Calculated properties

With PET-MAD-S 1.6 (machine-learned potential), we obtain for Hg2KF5 (Immm, #71) a conventional cell volume (16 atoms) of 248.1 Å³ and a volume per atom of 15.50 Å³.

Calculations on CdNaAsO4 (I-4, #82) with r²SCAN+D4 yield a conventional cell volume (Z = 2) of 225.9 Å³.